We ran DFT-r2SCAN on monoclinic Cs2As4O7 (C2, no. 5) and found that its unit cell volume is 553.5 Å³ and its number of formula units Z is 2.

We ran r2SCAN+rVV10 on monoclinic NH4Sm(C2O4)(SO4)·H2O (P21/c, no. 14) and found that its cell volume V (Z = 4) is 770.4 Å³.

When tetragonal Hg2SnGeP4 (I-4, no. 82) is calculated with WC, the conventional cell volume is 379.8 Å³, the number of formula units Z is 2 and the volume per atom is 23.74 Å³.

We ran DFT-PBEsol on rhombohedral In4AlAs5 (R3m, no. 160) and found that its unit-cell volume (hexagonal axes) is 812.0 Å³, its number of formula units Z is 3 and its volume per atom is 27.07 Å³.

When rhombohedral HgGaAsS (R3m, no. 160) is calculated with PET-MAD-S 1.6 (machine-learned potential), the unit cell volume (hexagonal axes) is 291.4 Å³ and the number of atoms in the cell is 12.

We ran PET-OMAD-S+D3(BJ) (machine-learned potential) on CdI2-type HfS2 and found that its conventional cell volume (Z = 1) is 60.77 Å³.

We ran DFT-r2SCAN on rhombohedral SrAl2As2 (R-3m, no. 166) and found that its conventional cell volume (hexagonal axes) is 372.0 Å³ and its number of formula units Z is 3.

When sinoite (Si2N2O) is calculated with SevenNet-0 (machine-learned potential), the cell volume is 243.6 Å³ and the number of formula units Z is 4.